{"compound": "monoclinic GdCrRuO6", "space_group": "Cc, no. 9", "method": "r2SCAN+U shifted to the HSE06 gap", "theoretical onset above band gap [eV]": 0.04, "onset of direct absorption at 10 per μm [eV]": 2.38, "direct absorption at 589 nm [per μm]": 0.00, "efficiency of an ideal solar cell 0.5 μm thick by direct absorption [%]": 17.5}
{"compound": "tetragonal Ba3BiSnO4", "space_group": "P4mm, no. 99", "method": "r²SCAN", "theoretical band gap [eV]": 0.0}
{"compound": "trigonal VMoP2", "space_group": "P-3m1, no. 164", "method": "r²SCAN", "states at the Fermi level per eV per atom of its element (V 3d)": 0.99, "states at the Fermi level per eV per atom of its element (Mo 4d)": 0.59, "states at the Fermi level per eV per atom of its element (P 3p)": 0.067}
{"compound": "hexagonal SrCu3Ag2", "space_group": "P6/mmm, no. 191", "method": "r²SCAN", "quadrupole coupling size (Cu) [MHz]": 24.4, "highest NQR line (Cu) [MHz]": 12.7, "field gradient Vzz (Ag) [×10²¹ V/m²]": -9.38, "field gradient's asymmetry (Ag)": 0.00}
{"compound": "C10H14Cu2I2N4Se2", "space_group": "P21/c", "method": "r2SCAN+rVV10", "energy above hull [meV/atom]": 210, "cohesive energy [eV/atom]": 4.36, "density [g/cm³]": 3.04, "formation energy with spin-orbit coupling [eV/atom]": -0.073}
{"compound": "Pa4H15", "space_group": "I-43d", "method": "r²SCAN", "net magnetic moment [μB/atom]": 0.3}
{"compound": "cubic Laves phase GdPt2", "method": "B3LYP", "spin moment of Gd [μB]": 7.08}
{"compound": "orthorhombic Sr3FeTiO7", "space_group": "Aea2, no. 41", "method": "r2SCAN+U", "theoretical band gap [eV]": 0.7}